Calculated properties

Q: What does PBE give for IrCu (P4/mmm)?
A: The average DOS within approximately ±0.2 eV of the Fermi level is 1.565 states/eV per atom, the ⟨v_F⟩ is 3.337 10⁵ m/s, the polycrystalline shear modulus in the Voigt-Reuss-Hill approximation is 71.67 GPa, the polycrystalline Young's modulus (Hill) is 194.6 GPa, the elastic tensor component C11 is 355.6 GPa and the elastic tensor component C12 is 185.4 GPa.

Task: estimate the PBEsol result for B2 ZrRu (Pm3̄m).
Answer: average DOS within approximately ±0.2 eV of the Fermi level 0.298 states/eV per atom, orientationally averaged unscreened plasma frequency 4.926 eV and orientationally averaged ρλ figure of merit 15.92 10⁻¹⁶ Ω m²